First-principles data

ZrTaRh<sub>2</sub> (P4/mmm, no. 123); hybrid DFT (HSE06); E<sub>f</sub> -0.73 eV atom⁻¹
BaMoSe<sub>3</sub> (Pm-3m, no. 221); r²SCAN+rVV10; E<sub>f</sub> -1.03 eV atom⁻¹
Ni<sub>2</sub>Sc<sub>8</sub>N<sub>8</sub>H (C2/m, no. 12); DFT (r2SCAN); E<sub>f</sub> -1.79 eV atom⁻¹
NaScSn<sub>2</sub>Cl<sub>8</sub> (P2/m, no. 10); r²SCAN+rVV10; E<sub>f</sub> -1.76 eV atom⁻¹
cubic InAs (F-43m, no. 216); r²SCAN+rVV10; E<sub>f</sub> -0.36 eV atom⁻¹; vs experiment: formation enthalpy -58.6 kJ/mol (298 K)
Au<sub>2</sub>HgGeTe<sub>4</sub> (I-42m, no. 121); vdW-DF; E<sub>f</sub> 0.02 eV atom⁻¹
FeCo<sub>7</sub> (Immm, no. 71); DFT (r2SCAN); E<sub>f</sub> -0.05 eV atom⁻¹
Ni<sub>5</sub>GeB (P4/mmm, no. 123); DFT (r2SCAN); E<sub>f</sub> -0.22 eV atom⁻¹